In2Zn2F7 (C2/m) was studied in r2SCAN, where its DOS at the Fermi level equals 0.16 per eV per atom.